Calculated properties

Compound	Space group	Case	Theory	Remark	Result
Pd5AuIn6	Cmmm	-	r2SCAN	-	product of resistivity and electron mean free path along the least favourable axis 11.9 ×10⁻¹⁶ Ω m²
As3PSi2Zn2	C2	electrons in the conduction band	r2SCAN + spin-orbit coupling	-	S at carrier concentration 1e+18 cm⁻³ and T = 300 K -481 uV/K; S at carrier concentration 1e+19 cm⁻³ and T = 300 K -288 uV/K; S at carrier concentration 1e+20 cm⁻³ and T = 300 K -125 uV/K; S at carrier concentration 1e+21 cm⁻³ and T = 300 K -40 uV/K
Ag4Au3Zn	Immm	-	r2SCAN	-	⟨V_Bader⟩(Ag) 16.5 Å3; ⟨V_Bader⟩(Au) 19.3 Å3; ⟨V_Bader⟩(Zn) 12.8 Å3
F8In2Si	C2/m	-	r2SCAN+rVV10	-	electron density-of-states effective mass 1.8 m_e; 300 K effective density of conduction-band states NC 6.3e+19 per cm³; CB1–CB2 separation 4.11 eV; valence-band hole effective mass 1.9 m_e; hole density-of-states effective mass 4.9 m_e; Nv at room temperature 2.7e+20 per cm³
CuNbTi	P2_1/m	-	r2SCAN	-	orbital-resolved DOS at EF for Ti 3d (eV⁻¹ per Ti atom) 1.00; orbital-resolved DOS at EF for Nb 4d (eV⁻¹ per Nb atom) 0.74; orbital-resolved DOS at EF for Cu 3d (eV⁻¹ per Cu atom) 0.13
Be2Cu4Sn2PS7	Cm	far pair	PBEsol+D3(BJ)	-	theoretical HOMO-LUMO gap 0.000 eV
Ti2ZrSe4Te2	P-3m1	on the lattice of Hf2ZrSe4Te2	vdW-DF2	doubtful: the gap is so narrow that the bands may be crossed or inverted	theoretical minimum direct energy gap 0.193 eV
Co3Ni2	R-3m	-	r2SCAN	-	real part of the dielectric function at 633 nm -11; Im(ε) at 633 nm 21